crystal, space group, method, remark, electronic EO coefficient r22^el [pm/V]
InSSeY, "P6̄m2, No. 187", r²SCAN and r²SCAN+rVV10, signs depend on the cell's orientation, -0.66